compound & symmetry & system & functional & remark & result \\
\hline
Tl2KI3 & Immm, No. 71 & - & r2SCAN+rVV10 & - & energy offset between the first and second valence bands 0.35 eV \\
Ga4Cu2La3 & C2/m, No. 12 & - & r2SCAN & - & number of electrons in occupied 5d states per La atom 2.1; occupied La 5d band center relative to the Fermi level -2.01 eV; number of electrons in occupied 4f states per La atom 0.1; occupied La 4f band center relative to the Fermi level -1.28 eV; number of electrons in occupied 3d states per Cu atom 9.7; occupied Cu 3d band center relative to the Fermi level -2.95 eV \\
AlCr3C2 & P63/mmc, No. 194 & - & r2SCAN & - & color coordinate L* 73; CIE 1976 a* coordinate 2; CIELAB b* 2; CIELAB chroma C* 3 \\
RhPd3Pt2 & P4/mmm & - & r2SCAN & - & elastic constant C11 351 GPa; elastic constant C12 131 GPa; elastic constant C13 173 GPa; elastic constant C33 262 GPa; elastic constant C44 90.0 GPa; elastic constant C66 43.0 GPa \\
BeHgTe2 & Cm, No. 8 & - & r2SCAN+rVV10 & - & electron effective mass m* 0.25 m_e \\
NiCuGe3O8 & Cm, No. 8 & - & HSE06 & - & minimum distance from O to its nearest neighbors 1.821 angstrom; longest O–X distance (X = first-shell neighbor) 2.114 angstrom \\
La3Cr2N6 & I4/mmm & - & r2SCAN & - & net magnetic moment μ 0.00 μB/atom \\
Ti3ScN5 & Cmcm, No. 63 & - & r2SCAN & - & ρ 4.70 g cm⁻³; cohesive energy 6.45 eV atom⁻¹; density of states at the Fermi level 0.015 per eV per atom \\
CsRb3W2S8 & P-3m1 & - & r2SCAN+rVV10 & - & electron effective mass m* 1.90 m_e \\
PmCs5O4 & Pmmn, No. 59 & - & HSE06 & 4f levels left out & calculated band gap 2.89 eV \\
PdRuSi2 & P4mm & on the lattice of NiPdSi2 & r2SCAN & - & calculated band gap 0.00 eV \\
Ni4Ca2SiP3 & P4mm, No. 99 & - & r2SCAN & - & mean Bader effective charge Q_B of Ca 1.37 e; mean Bader effective charge Q_B of Ni -0.11 e; mean Bader effective charge Q_B of Si 0.21 e; mean Bader effective charge Q_B of P -0.83 e \\
VZr2Ba3O9 & C2/m, No. 12 & - & r2SCAN+U & - & mean Ba Bader volume 21.6 Å³; mean Zr Bader volume 9.9 Å³; mean V Bader volume 7.0 Å³; mean O Bader volume 13.1 Å³ \\
CrCaC & P4/nmm, No. 129 & - & r2SCAN+rVV10 & - & plasma frequency ω_p 2.73 eV; RMS Fermi velocity 3.20 ×10⁵ m/s; ρλ 23.3 ×10⁻¹⁶ Ω m²; plasma frequency along the direction where it is lowest 1.61 eV; maximum plasma energy ħω_p 3.14 eV; figure of merit ρλ along the optimal transport axis 17.7 ×10⁻¹⁶ Ω m² \\
Sn4SBr6 & C2/m, No. 12 & - & r2SCAN+rVV10 & - & ΔH_f -0.76 eV atom⁻¹ \\
CsMnO2 & Pbca & - & r2SCAN+U & - & volume 19.0 Å³ per atom \\